Computed values

tetragonal PbRaF₄ (P4/nmm) was studied in r²SCAN+rVV10, where its conventional cell volume equals 212.4 Å³ and its number of formula units Z equals 2.
orthorhombic RhZrSi (Pnma) was studied in r2SCAN, where its unit cell volume (Z = 4) equals 192.0 Å³.
Within PBE, orthorhombic ZnCa₂As₂ (Ibam) is found to have a cell volume V of 482.6 Å³, a number of atoms in the cell of 20 and a volume per atom of 24.13 Å³.
Within r2SCAN, rhombohedral Co₃VHf₂ (R3̄m) is found to have a volume of the conventional unit cell (hexagonal axes, Z = 3) of 248.6 Å³.
Ba2YMn2F11 (P32) was studied in r²SCAN+U, where its unit cell volume equals 719.0 Å³ and its number of atoms in the cell equals 48.
Within r2SCAN, monoclinic Sr₂O₄ (C2/m) is found to have a unit cell volume (12 atoms) of 203.9 Å³.
trigonal Hf₃ScC₂S₂ (P3m1) was studied in PBEsol, where its unit-cell volume equals 116.5 Å³, its number of formula units Z equals 1 and its volume per atom equals 14.56 Å³.
cubic RhAcH₃ (Pm3̄m) was studied in r2SCAN, where its volume of the unit cell (Z = 1) equals 58.65 Å³.
Within PET-MAD-S 1.6 (machine-learned potential), monoclinic Zn₅Au (P2₁/m) (remark: doubtful) is found to have a volume of the conventional unit cell (Z = 2) of 176.6 Å³.
Y7Pd2Se2 (Imm2) was studied in PBEsol, where its unit cell volume (Z = 2) equals 540.8 Å³.
monoclinic Al₅Ag₃ (Cm) was studied in PBEsol, where its unit cell volume equals 259.5 Å³ and its number of atoms in the cell equals 16.
trigonal LaLi₃As₂ (P3̄m1) was studied in r²SCAN+SOC, where its volume of the conventional unit cell (Z = 1) equals 115.6 Å³.
Within WC, orthorhombic CuAuCsCl₃ (Ama2) is found to have a volume of the conventional unit cell of 624.3 Å³ and a number of atoms in the cell of 24.
Within r2SCAN, NiAs-type magnesium telluride (P6₃/mmc) is found to have a unit-cell volume (Z = 2) of 105.3 Å³.
Within r2SCAN, triclinic InZnLiSe₃ (P1) is found to have a conventional cell volume (6 atoms) of 150.0 Å³ and a volume per atom of 25.01 Å³.
trigonal B₃NP₂ (P3m1) was studied in PET-OMat-S (machine-learned potential), where its unit cell volume (Z = 1) equals 58.98 Å³ and its volume per atom equals 9.829 Å³.